Calculated properties

1. Y2NiSe (space group Cmcm): DFT-r2SCAN volume-normalized absorption cross section of a small nanosphere in water (400–700 nm) 27 μm²/μm³, volume-normalized absorption cross section of a small nanosphere in water (700–1350 nm) 8.2 μm²/μm³
2. TiCo2Al3 (space group P4/mmm): DFT-r2SCAN volume-normalized absorption cross section of a small nanosphere in water (400–700 nm) 17 μm²/μm³, volume-normalized absorption cross section of a small nanosphere in water (700–1350 nm) 6.4 μm²/μm³
3. Ba3Ag2Sn7 (space group Cmmm): DFT-r2SCAN volume-normalized absorption cross section of a small nanosphere in water (400–700 nm) 20 μm²/μm³, volume-normalized absorption cross section of a small nanosphere in water (700–1350 nm) 4.8 μm²/μm³
4. VCoNiZn (space group F-43m): DFT-r2SCAN volume-normalized absorption cross section of a small nanosphere in water (400–700 nm) 7.5 μm²/μm³, volume-normalized absorption cross section of a small nanosphere in water (700–1350 nm) 2.4 μm²/μm³